Computed values

At the r²SCAN+rVV10 level, cubic Nd3Au3Bi4 (I-43d, no. 220) (remark: 4f levels left out) shows a dE_g/dP of 25.9 meV/GPa, a calculated change in band gap per unit volumetric strain of -2.03 eV, a calculated derivative of the smallest direct gap with respect to ln V of -1.49 eV and a B of 78.5 GPa. According to r²SCAN, triclinic SrSc2(SeO3)4 (P-1, no. 2) has a dE_g/dP of 11.7 meV/GPa, a calculated change in band gap per unit volumetric strain of -0.49 eV, a calculated derivative of the smallest direct gap with respect to ln V of -0.44 eV and a B of 42.0 GPa. According to r²SCAN+rVV10, monoclinic NiP2Se6 (C2, no. 5) has a dE_g/dP of -92.6 meV/GPa, a calculated change in band gap per unit volumetric strain of 2.08 eV, a calculated derivative of the smallest direct gap with respect to ln V of 0.75 eV and a B of 22.4 GPa. According to r²SCAN+rVV10, monoclinic selenium disulphide (SeS2) (C2, no. 5) has a dE_g/dP of -188 meV/GPa, a calculated change in band gap per unit volumetric strain of 2.21 eV, a calculated derivative of the smallest direct gap with respect to ln V of 2.21 eV and a B of 11.8 GPa. At the r²SCAN level, Na6WP4 (P63mc) shows a dE_g/dP of 11.9 meV/GPa, a calculated change in band gap per unit volumetric strain of -0.38 eV, a calculated derivative of the smallest direct gap with respect to ln V of -0.32 eV and a B of 32.0 GPa. At the r²SCAN+rVV10 level, tetragonal C10H6Cl6N2Zn (P-4b2, no. 117) shows a dE_g/dP of -21.7 meV/GPa, a calculated change in band gap per unit volumetric strain of 0.38 eV, a calculated derivative of the smallest direct gap with respect to ln V of 0.08 eV and a B of 17.3 GPa. At the r²SCAN+U level, trigonal Sr3CoTa2O9 (P-3m1, no. 164) shows a dE_g/dP of -31.7 meV/GPa, a calculated change in band gap per unit volumetric strain of 5.09 eV, a calculated derivative of the smallest direct gap with respect to ln V of 4.70 eV, a log-log slope of magnetic moment versus volume of -0.04 and a B of 161 GPa. According to r²SCAN+rVV10, tetragonal Ca3SnSe4 (P4/mmm, no. 123) has a dE_g/dP of -54.5 meV/GPa, a calculated change in band gap per unit volumetric strain of 2.96 eV, a calculated derivative of the smallest direct gap with respect to ln V of 2.97 eV and a B of 54.3 GPa.